Simulation summary

DFT-r2SCAN predicts that Nb3Cr8Al [R3m] has a formation energy relative to the convex hull of 195 meV atom⁻¹, a cohesive energy of 4.12 eV/atom, an electronic density of states at the Fermi level N(EF) of 0.55 per eV per atom, a bare Sommerfeld coefficient of 15.6 mJ/(mol K²) and a theoretical density of 7.42 g/cm^3.
r2SCAN+rVV10 gives Cs₂PmUSe₄ [P2/m] a formation energy relative to the convex hull of 0.0 meV atom⁻¹, an electronic density of states at the Fermi level N(EF) of 0.06 per eV per atom, a bare Sommerfeld coefficient of 1.04 mJ/(mol K²), a theoretical density of 5.92 g/cm^3, a total magnetization excluding 4f moments of 3 μB per formula unit and an E_form (SOC) of -1.808 eV/atom.
DFT-r2SCAN predicts that ErCdGa [P-62m] has a formation energy relative to the convex hull of 0.0 meV atom⁻¹, an electronic density of states at the Fermi level N(EF) of 0.12 per eV per atom, a bare Sommerfeld coefficient of 0.84 mJ/(mol K²) and a theoretical density of 9.05 g/cm^3.
DFT-r2SCAN predicts that Sr₆Ag₅Au [Cmmm] has a formation energy relative to the convex hull of 60 meV atom⁻¹, a cohesive energy of 2.70 eV/atom, an electronic density of states at the Fermi level N(EF) of 0.82 per eV per atom, a bare Sommerfeld coefficient of 23.3 mJ/(mol K²), a theoretical density of 5.98 g/cm^3 and an E_form (SOC) of -0.319 eV/atom.
DFT-r2SCAN predicts that CaPd6Au6 [Immm] has a formation energy relative to the convex hull of 41 meV atom⁻¹, a cohesive energy of 3.88 eV/atom, an electronic density of states at the Fermi level N(EF) of 0.47 per eV per atom, a bare Sommerfeld coefficient of 14.3 mJ/(mol K²), a theoretical density of 13.5 g/cm^3 and an E_form (SOC) of -0.246 eV/atom.
DFT-r2SCAN predicts that CoRh₃Pt [Cmcm] has a formation energy relative to the convex hull of 52 meV atom⁻¹, a cohesive energy of 5.35 eV/atom, an electronic density of states at the Fermi level N(EF) of 1.28 per eV per atom, a bare Sommerfeld coefficient of 15.05 mJ/(mol K²), a theoretical density of 13.73 g/cm^3 and an E_form (SOC) of -0.006 eV/atom.
DFT-r2SCAN gives Mg3Ru2RhSn3 [P-62m] a formation energy relative to the convex hull of 105 meV atom⁻¹, a cohesive energy of 3.88 eV/atom, an electronic density of states at the Fermi level N(EF) of 0.48 per eV per atom, a bare Sommerfeld coefficient of 10.08 mJ/(mol K²), a theoretical density of 7.75 g/cm^3 and an E_form (SOC) of -0.213 eV/atom.
DFT-r2SCAN gives LaPt₉In₂ [R-3m] a formation energy relative to the convex hull of 105 meV atom⁻¹, a cohesive energy of 5.56 eV/atom, an electronic density of states at the Fermi level N(EF) of 0.50 per eV per atom, a bare Sommerfeld coefficient of 14.3 mJ/(mol K²), a theoretical density of 16.1 g/cm^3 and an E_form (SOC) of -0.541 eV/atom.
r2SCAN+rVV10 gives CsNaIn2Bi2 [P-3m1] a formation energy relative to the convex hull of 19 meV atom⁻¹, a cohesive energy of 2.42 eV/atom, an electronic density of states at the Fermi level N(EF) of 0.19 per eV per atom, a bare Sommerfeld coefficient of 2.64 mJ/(mol K²), a theoretical density of 6.27 g/cm^3 and an E_form (SOC) of -0.370 eV/atom.
DFT-r2SCAN gives Ba₂Rh₁₂Si₇ [P-6] a formation energy relative to the convex hull of 38 meV atom⁻¹, a cohesive energy of 5.65 eV/atom, an electronic density of states at the Fermi level N(EF) of 0.51 per eV per atom, a bare Sommerfeld coefficient of 25.4 mJ/(mol K²) and a theoretical density of 8.68 g/cm^3.
DFT-r2SCAN gives ScZr3Pt2 [Pmc21] a formation energy relative to the convex hull of 0.0 meV atom⁻¹, a cohesive energy of 6.32 eV/atom, an electronic density of states at the Fermi level N(EF) of 0.48 per eV per atom, a bare Sommerfeld coefficient of 6.78 mJ/(mol K²), a theoretical density of 9.44 g/cm^3 and an E_form (SOC) of -0.911 eV/atom.
DFT-r2SCAN predicts that NdNi₄B [P6/mmm] has a formation energy relative to the convex hull of 0.0 meV atom⁻¹, an electronic density of states at the Fermi level N(EF) of 0.37 per eV per atom, a bare Sommerfeld coefficient of 5.28 mJ/(mol K²) and a theoretical density of 8.55 g/cm^3.
DFT-r2SCAN predicts that Hf₂CrB₂ [P4/mbm] has a formation energy relative to the convex hull of 49 meV atom⁻¹, a cohesive energy of 6.31 eV/atom, an electronic density of states at the Fermi level N(EF) of 0.40 per eV per atom, a bare Sommerfeld coefficient of 4.70 mJ/(mol K²), a theoretical density of 11.22 g/cm^3 and an E_form (SOC) of -0.596 eV/atom.
DFT-r2SCAN predicts that MnSnSb [Fmmm] has a formation energy relative to the convex hull of 175 meV atom⁻¹, a cohesive energy of 2.99 eV/atom, an electronic density of states at the Fermi level N(EF) of 0.49 per eV per atom, a bare Sommerfeld coefficient of 3.48 mJ/(mol K²), a theoretical density of 7.56 g/cm^3 and an E_form (SOC) of 0.021 eV/atom.
DFT-r2SCAN predicts that Ba₂PdPt₄Ge₃ [P-4m2] has a formation energy relative to the convex hull of 91 meV atom⁻¹, a cohesive energy of 4.97 eV/atom, an electronic density of states at the Fermi level N(EF) of 0.51 per eV per atom, a bare Sommerfeld coefficient of 12.0 mJ/(mol K²), a theoretical density of 10.97 g/cm^3 and an E_form (SOC) of -0.691 eV/atom.
DFT-r2SCAN predicts that Zr₂Ni₂Cu [Immm] has a formation energy relative to the convex hull of 40 meV atom⁻¹, a cohesive energy of 5.27 eV/atom, an electronic density of states at the Fermi level N(EF) of 0.75 per eV per atom, a bare Sommerfeld coefficient of 8.80 mJ/(mol K²) and a theoretical density of 7.82 g/cm^3.